MS1 run on VSeS (P3m1), 3/3 superlattice finished: net moment = 0.34 μB/atom
DFT (r2SCAN) run on Y3GaO (Pm-3m) finished: plasma frequency = 3.97 eV, rms Fermi velocity = 4.79 ×10⁵ m/s, resistivity times mean free path = 15.3 ×10⁻¹⁶ Ω m²
r2SCAN + spin-orbit coupling run on AgZnVO4 (I-4), conduction-band electrons finished: Seebeck coefficient at 600 K (doping 1e+18 per cm³) = -652 μV/K, Seebeck coefficient at 600 K (doping 1e+19 per cm³) = -454 μV/K, Seebeck coefficient at 600 K (doping 1e+20 per cm³) = -262 μV/K, Seebeck coefficient at 600 K (doping 1e+21 per cm³) = -109 μV/K
HISS run on MgYCu2 (Fm-3m) finished: elastic constant C44 = 11.52 GPa, Poisson's ratio (Hill average) = 0.399, longitudinal speed of sound in a polycrystal = 4.048 km/s, transverse speed of sound in a polycrystal = 1.660 km/s, elastic Debye temperature = 210.7 K
DFT (LDA) run on CuAg (Pmma) finished: volume = 13.5 Å³/atom
DFT (r2SCAN) run on LaSbF8 (P21/m) (remark: without LO-TO splitting) finished: top optical phonon = 693 cm-1
r2SCAN+rVV10 run on Au2Bi3 (P21/m) finished: volume = 27.8 Å³/atom
hybrid DFT (HSE06) run on GaAl3N2Sb2 (P3m1) finished: volume = 17.9 Å³/atom
HSE06+D3 run on Pb2Bi2Te2Se3 (P-3m1) finished: net moment = 0.00 μB/atom
DFT (r2SCAN) run on CrCo2Os (Cmcm) finished: volume = 11.9 Å³/atom
DFT (r2SCAN) run on marcasite LiO2 (Pnnm) (remark: without LO-TO splitting) finished: top optical phonon = 1247 cm-1
DFT (PBEsol) run on FeRhNi (I4mm) finished: density of states within about 0.2 eV of the Fermi level = 1.354 states/eV per atom, mean Fermi velocity = 2.948 10⁵ m/s, spin polarisation near the Fermi level = 11.75 %, shear modulus (Hill average) = 100.9 GPa, Young's modulus (Hill average) = 261.9 GPa, elastic constant C11 = 381.7 GPa
r2SCAN+rVV10 run on CaY2SnO6 (R3) finished: mean electron mass = 0.48 m_e
r2SCAN0 run on K3SmAs2S8 (C2/c) finished: energy of formation = -1.15 eV/atom
DFT (r2SCAN) run on LaMgGaGe2 (P3m1) finished: states at the Fermi level = 0.032 per eV per atom
MACE-MPA-0 (machine-learned potential) run on LaZnGa (Ima2) finished: energy of formation = -0.54 eV/atom
ensemble Monte Carlo (on r2SCAN's valleys corrected by HSE06) run on BeGeSe3 (Cc), bands: hse06, direction: fastest, kelvin: 300, field: 100, length: 50 (remark: with couplings borrowed from higher states) finished: electron mobility along the field by Monte Carlo = 360 cm²/(V s)
DFT (r2SCAN) run on LaYGa4 (P6/mmm) finished: bulk modulus = 78 GPa
r2SCAN+rVV10 run on BaCuPuTe3 (Cmcm) finished: hole mass (along c) = 0.34 m_e, hole mass (along a) = 1.0 m_e
r2SCAN with HSE06 band edges run on Hf3Si2/Si(100) interface, with Al segregated at the interface (remark: this method failed its lab check) finished: electron barrier = 0.27 eV, hole barrier = 0.85 eV
r2SCAN+U shifted to the HSE06 gap run on FeP3O9 (P212121) finished: refractive index at 589 nm (along a) = 1.71, refractive index at 589 nm (along b) = 1.72, refractive index at 589 nm (along c) = 1.71
DFT (r2SCAN) run on ZrVW (Imma) finished: calculated band gap = 0.00 eV
r2SCAN+rVV10 run on Na4HgBi2 (R-3m) finished: electron density of states mass = 0.14 m_e, effective density of conduction states at 300 K = 1.4e+18 per cm³, distance to the next conduction band = 1.75 eV, hole mass = 0.82 m_e, hole density of states mass = 1.9 m_e, effective density of valence states at 300 K = 6.5e+19 per cm³
r2SCAN+rVV10 run on KZnSnTe3 (P21/m), Sn-119 Mossbauer data finished: isomer shift against CaSnO3 or SnO2 (Sn) = 2.79 mm/s, quadrupole splitting (Sn) = -0.17 mm/s, field gradient Vzz (Sn) = 1.92 ×10²¹ V/m², field gradient's asymmetry (Sn) = 0.76